AlN, Si replacing Al adjacent to Ti replacing Al; HSE; net magnetic moment of the defect with charge +2 0 μ_B; net magnetic moment of the defect with charge +1 1 μ_B; net magnetic moment of the defect with charge 0 2 μ_B; net magnetic moment of the defect with charge -1 3 μ_B
Si, Si vacancy; HSE (remark: the host may rearrange around v_Si(-2)); net magnetic moment of the defect with charge -2 0 μ_B